Task: estimate the HSE06 + SOC result for holes in Cd(CH4N2S)2(SCN)2 (P-1) (remark: The holes are so heavy that they may hop rather than move in bands, which the calculation assumes).
Answer: max. power factor/τ (T = 900 K) 16 ×10¹⁰ W/(m K² s)

Q: What does HSE06+BSE give for Li2O (Fm-3m) (+6.75% shear strain between [001] and [110])?
A: The E_b (lowest direct exciton) is 0.939 eV, the spectral position of the lowest-energy bright exciton is 6.098 eV and the RI at 589 nm (incl. excitons) is 1.824.
As measured, unstrained Li2O (Fm-3m) has a refractive index of 1.644 (at 589.3 nm, 293 K).

Q: What does r2SCAN give for NaPb2GaO6 (R3)?
A: The mean Bader effective charge Q_B of Na is 0.87 e, the mean Bader effective charge Q_B of Pb is 2.11 e, the mean Bader effective charge Q_B of Ga is 1.99 e and the mean Bader effective charge Q_B of O is -1.18 e.

Task: estimate the r2SCAN result for C15 ScAl2 (Fd-3m).
Answer: electric field gradient V_zz at Sc 0.00 ×10²¹ V/m², electric field gradient V_zz at Al 0.55 ×10²¹ V/m², aluminum electric field gradient (EFG) asymmetry parameter 0.00, Al quadrupolar coupling magnitude 1.96 MHz and frequency of the uppermost Al NQR line 0.588 MHz

Task: estimate the r2SCAN result for Li2DyZrF8 (I-4).
Answer: μ_Zr (excl. 4f moments) 0.49 μ_B

Q: What does r²SCAN+U give for K2Co2PaO6 (P1)?
A: The computed bandgap is 1.41 eV.

Q: What does HSE06 with spin-orbit coupling give for PbSnTe2 (R-3m)?
A: The ΔE_g (smallest vertical gap minus band gap, HSE06 with SOC) is 0.00 eV and the HSE06 energy gap without minus with spin-orbit interaction is 0.60 eV.

Task: estimate the r2SCAN result for FrClF4 (C2/c).
Answer: centroid of the Fr-projected phonon DOS 41 cm^-1, centroid of the Cl-projected phonon DOS 354 cm^-1 and centroid of the F-projected phonon DOS 225 cm^-1

Q: What does r²SCAN+rVV10 give for Cu2WTe4 (I-42m)?
A: The shortest Cu–Te distance is 2.56 Å and the shortest W–Te distance is 2.57 Å.

Q: What does PBEsol give for Rb2SCl4IBr (I4mm)?
A: The computed lowest direct bandgap is 1.639 eV.

Q: What does mBEEF give for Al substituting for Co in Ca2CoC2N2 (Ibam) (substitution level 1/4)?
A: The electronic density of states near the Fermi level (within about 0.4 eV) is 0.258 states/eV per atom.

Task: estimate the DD-r²SCANH with spin-orbit coupling result for Na2CdGe2S6 (Cc) (structure relaxed at the r²SCAN level).
Answer: computed smallest direct gap 4.25 eV

Q: What does r2SCAN give for TlGaTeS (Fmmm)?
A: The ρ_calc is 6.32 g/cc, the ΔE vs. competing phases is 48 meV per atom and the E_coh is 3.11 eV atom⁻¹.

Task: estimate the r2SCAN result for the (01-12) surface of Ba4YMn3O12 (R-3m) (ending in BaO over Ba).
Answer: γ_surf 0.98 J m⁻²

Q: What does HSE06 give for La2AgAuIn6 (P4mm) (2/2 superlattice)?
A: The computed bandgap is 0.00 eV.

Task: estimate the r2SCAN result for ScMgHf2 (P4mm) (remark: metallic, and in good metals electrons carry most of the heat).
Answer: ratio of bulk to shear moduli (K/G) 1.71, longitudinal sound velocity 4.04 km s⁻¹, transverse sound velocity 2.32 km s⁻¹, mean sound velocity v_m 2.58 km s⁻¹, Debye temperature θ_D 270 K and minimum lattice contribution to the thermal conductivity 0.60 W/(m K)